Simulation summary

We ran r²SCAN+rVV10 on SmNbO4 in C2/c and found that its electrons' distance to the next band at their edge is 0.41 eV, its holes' least distance to the next band, among the states near their edge is 0.13 eV, its hole mass in the lightest direction is 1.24 mₑ, its hole mass in the heaviest direction is 6.02 mₑ, its distance from the holes' edge to the other spin's is 0.00 eV and its holes' distance to the next band at their edge is 0.34 eV. We ran DFT (r2SCAN) on intermetallic MgAu2 in Cmcm and found that its unscreened plasma energy of free electrons is 7.78 eV, its least unscreened plasma energy over polarisations is 7.64 eV, its plasmonic quality −ε1/ε2 at 633 nm is 2.5, its sunlight absorbed by an opaque piece is 20 %, its daylight through a 10 nm film is 43 % and its width of hyperbolic range is 0.00 eV.